Calculated properties

Compound, Space group, Functional, Distance to the next valence band [eV]
PbHCl₃, "P-1, No. 2", r2SCAN+rVV10, 0.28
potassium calcium cadmium fluoride (K₃CaCd₂F₉), "P-3m1, No. 164", DFT (r2SCAN), 0.00